At the PET-MAD-S 1.6 (machine-learned potential) level, wurtzite InBi shows a cell volume of 154.0 Å³ and a number of atoms in the cell of 4.
At the DFT-LDA level, WSSe (P-3m1, No. 164) shows a cell volume of 109.4 Å³, a number of formula units Z of 2 and a volume per atom of 18.23 Å³.
According to DFT (r2SCAN), Rb2Si2O5 (P42/nmc, No. 137) has a cell volume of 651.6 Å³ and a number of formula units Z of 4.
According to r2SCAN+rVV10, K2RuONI5 (Pnma) has a cell volume of 1304 Å³ and a number of atoms in the cell of 40.
According to DFT (PBEsol), Zr4C2SSe (P-6m2) has a cell volume of 124.0 Å³ and a number of formula units Z of 1.
According to vdW-DF2, the cadmium zinc telluride CdZn5Te6 (R3m, No. 160) has a cell volume (hexagonal axes) of 1204 Å³ and a number of atoms in the cell of 36.
According to r2SCAN+rVV10, Li4Mg3Zn9In4S20 (P1) has a cell volume (40 atoms) of 839.2 Å³.
At the optB88-vdW level, demicheleite-(Cl) (BiSCl) (Pnma, No. 62) shows a cell volume (12 atoms) of 314.6 Å³ and a volume per atom of 26.22 Å³.
According to rev-vdW-DF2, Ga2TeSe (R3m, No. 160) has a cell volume (hexagonal axes) of 334.0 Å³ and a number of formula units Z of 3.
At the PET-MAD-S 1.6 (machine-learned potential) level, the lanthanum zinc germanide La2Zn3Ge (Pmm2, No. 25) shows a cell volume of 139.4 Å³ and a number of formula units Z of 1.
According to DFT (r2SCAN), YNiSi (P63/mmc) has a cell volume of 109.0 Å³, a number of formula units Z of 2 and a volume per atom of 18.16 Å³.
According to DFT-LDA, intermetallic NbMoIr5Pt (Amm2, No. 38) has a cell volume (16 atoms) of 228.8 Å³.
According to r2SCAN+D3(BJ)-ATM, RhPt3In (Cmcm) has a cell volume (20 atoms) of 312.2 Å³.
At the r2SCAN+U+rVV10 level, the rubidium calcium manganese bromide Rb3CaMn2Br9 (P-3m1, No. 164) shows a cell volume of 478.9 Å³ and a number of atoms in the cell of 15.
According to hybrid DFT (HSE06), Mg3(BO3)(CO3)(OH) (C2) has a cell volume (52 atoms) of 488.3 Å³.
According to DFT (r2SCAN), intermetallic YZr2Sn (Fm-3m, No. 225) has a cell volume (16 atoms) of 375.7 Å³ and a volume per atom of 23.48 Å³.
According to DFT (r2SCAN), the vanadium fluoride VF3 (R-3c, No. 167) has a cell volume (hexagonal axes, 24 atoms) of 294.1 Å³.
According to DFT (r2SCAN), intermetallic VW3 (Immm, No. 71) has a cell volume (Z = 2) of 121.8 Å³.
According to PET-OMat-S+D3(BJ) (machine-learned potential), the strontium calcium oxide SrCaO2 (R-3m, No. 166) has a cell volume (hexagonal axes, 12 atoms) of 185.1 Å³.
According to MACE-MPA-0 (machine-learned potential), the potassium copper chloride K2CuCl3 (I4/mmm, No. 139) has a cell volume (Z = 2) of 339.2 Å³.
At the DFT (PBEsol) level, intermetallic TaVCo2 (P21/m, No. 11) shows a cell volume (Z = 2) of 102.7 Å³.
According to r2SCAN-L, K2CdSiSe4 (I-4, No. 82) has a cell volume of 477.3 Å³ and a number of formula units Z of 2.
At the PET-OMAD-S (machine-learned potential) level, Ti2HfCN2 (I4/mmm) shows a cell volume of 124.2 Å³ and a number of formula units Z of 2.
At the DFT (r2SCAN) level, Mg4SSe3 (I-42m) shows a cell volume (16 atoms) of 403.6 Å³.
At the DFT (r2SCAN) level, the cesium iron oxide Cs3FeO4 (I4/mmm, No. 139) shows a cell volume of 365.7 Å³ and a number of formula units Z of 2.
At the PET-OMat-S (machine-learned potential) level, the tungsten ruthenium iridium oxide WRuIr2O8 (P2/m, No. 10) shows a cell volume (12 atoms) of 134.1 Å³.
At the MACE-MPA-0 (machine-learned potential) level, beta-MnO2 (P42/mnm, No. 136) (remark: not the ground state) shows a cell volume (Z = 2) of 58.69 Å³.
At the DFT (r2SCAN) level, Y2ZrAg3 (P-3m1) shows a cell volume of 135.3 Å³, a number of formula units Z of 1 and a volume per atom of 22.54 Å³.
According to DFT (r2SCAN), intermetallic IrInGa2 (Cmcm, No. 63) has a cell volume (16 atoms) of 281.1 Å³.
According to SevenNet-0 (machine-learned potential), the palladium platinum nickel germanide PdPtNi2Ge2 (P4mm, No. 99) has a cell volume of 83.30 Å³ and a number of formula units Z of 1.
According to r2SCAN0, K2LaBiS4 (P2/m) has a cell volume (Z = 1) of 223.8 Å³.
According to DFT (r2SCAN), Zr2Ti4GeAs2 (Amm2, No. 38) has a cell volume of 319.4 Å³, a number of formula units Z of 2 and a volume per atom of 17.74 Å³.